{"formula": "Cs2La6Au3Te12", "sg": "Cmcm", "xc": "DFT (r2SCAN)", "volume of the unit cell (Z = 4) [Å³]": 3540}
{"formula": "Ni4AgCuSn2", "sg": "R3m", "xc": "PET-OMat-S (machine-learned potential)", "unit cell volume (hexagonal axes) [Å³]": 340.7, "number of formula units Z": 3}
{"formula": "Zr4Se5S3", "sg": "P1", "xc": "PET-MAD-S 1.6 (machine-learned potential)", "volume of the unit cell [Å³]": 273.9, "number of formula units Z": 1}
{"formula": "SnS2", "sg": "I-42d", "xc": "MACE-MPA-0 (machine-learned potential)", "volume of the unit cell [Å³]": 356.8, "number of formula units Z": 4}